First-principles data

crystal, space group, case, method, result
triclinic PtSi₃As₂, P1, "tin substitutional on arsenic (Sn_As), site 1a at 0.44 0.69 0.31", r²SCAN with HSE06 band edges, transition level above valence band (0/-1) 0.01 eV; transition level below conduction band (0/-1) 0.75 eV
monoclinic NaLiNi(PO₄)F, P2₁/c, at 600 K, r²SCAN+U, frequency below which heat is carried in 100 nm grains (50%) 68 cm-1; frequency below which heat is carried in 100 nm grains (90%) 331 cm-1
monoclinic LaAgSn₂Te₄, P2/m, -, r²SCAN+SOC, valence spin splitting 0.00 meV; valence spin splitting coefficient α 0.00 eV Å; conduction spin splitting 0.00 meV; conduction spin splitting coefficient α 0.00 eV Å
rhombohedral ordered IrBiTe₀.₂₅Se₀.₇₅, R3, -, HISS, lowest optical phonon at the zone centre (negative if imaginary) 86.17 cm⁻¹